First-principles data

Zn3Al2S6 (R3) was studied in r2SCAN, where its shallow-donor binding energy in the hydrogenic effective-mass approximation equals 59.3 meV, its effective donor Bohr radius a$_D$ equals 15.3 Å and its static permittivity ε$_s$ in the screened Coulomb potential of a point charge equals 7.9.